| Crystal | Method | Remark | Hard-core energy [meV per b] |
|---|---|---|---|
| strained W–4Os (glide component −1%, normal component +1%) | VASP (PBE) with frozen cores | counted from the easy core | 141 |